Computed values

Within r2SCAN, Cu2ZnSiTe3S [Cm, No. 8] (at 300 K) is found to have a median phonon mean free path for heat conduction of 110 nm, a median group speed of heat-conducting phonon modes of 2.2 km s⁻¹ and a median lifetime of heat-carrying phonons of 45 ps.
Within HSE06, Ca2Pd4BiSb3 [P-4m2] is found to have a calculated band-gap energy (incl. SOC) of 0.00 eV.
Within r2SCAN, La2Pd2Al3 [C2/m, No. 12] is found to have a La 5d partial density of states at the Fermi level per eV per La atom of 1.03, a La 4f partial density of states at the Fermi level per eV per La atom of 0.10, a Pd 4d partial density of states at the Fermi level per eV per Pd atom of 0.17 and an Al 3p partial density of states at the Fermi level per eV per Al atom of 0.44.
LaPd2Al [Pnma] was studied in r2SCAN, where its ε_2^inter(0.5 eV) equals 69, its ε_2^inter(0.75 eV) equals 43, its ε_2^inter(1 eV) equals 38, its ε_2^inter(1.25 eV) equals 26, its ε_2^inter(1.5 eV) equals 27 and its ε_2^inter(2 eV) equals 19.
Na2MgSn2S6 [C2/m] was studied in HSE06, where its maximum phonon frequency ω_max at Γ (HSE06, no NAC) equals 337 cm^-1, its HSE06 differential Raman cross section per unit volume of the most intense peak above 50 cm⁻¹ equals 675.3 10⁻⁹ per cm and steradian, its sum of HSE06 scattering efficiencies of all Raman peaks above 50 cm⁻¹ excluding longitudinal optical phonons equals 1286.2 10⁻⁹ per cm and steradian, its fraction of the total integrated Raman intensity in the strongest peak (HSE06) equals 53 % and its position of the strongest Raman peak (HSE06) equals 316 cm^-1.
Within HSE06, RbKPS4 [P21/m, No. 11] is found to have a calculated VBM–CBM gap of 0.00 eV.
An Ag antisite on the In site in Ag2InGaO4 [P-3m1, No. 164] (in equilibrium with the phases into which the crystal would decompose) was studied in r2SCAN with HSE06 band edges, where its defect formation energy at mid-gap equals 1.05 eV.
Within r2SCAN, CaTa2O6(10-1) surface [C2/m, No. 12] (O termination above O and TaO) is found to have a position of filled surface states above the valence band edge of 0.60 eV and a direction-averaged surface stress (tensile positive) of 1.9 N/m.
MnInO3 [P63/mmc, No. 194] was studied in r2SCAN+U, where its band-gap shift per unit pressure equals 15.2 meV/GPa, its calculated V(dE_g/dV) equals -2.87 eV, its calculated volume deformation potential of the minimum direct band gap equals -3.66 eV, its logarithmic volume derivative of the magnetic moment equals 0.34 and its bulk modulus equals 189 GPa.
HoOCl [P4/nmm] was studied in HSE06 (remark: 4f levels left out), where its calculated E_g (direct) equals 6.49 eV.
V4AlGa [Cmmm, No. 65] was studied in r2SCAN (remark: doubtful: two programs disagree under PBEsol), where its 589 nm extinction coefficient equals 2.817.
A neutral N vacancy in Ga4As3N [P-43m, No. 215] (N-rich) was studied in r2SCAN, where its unrelaxed E_form equals 2.41 eV.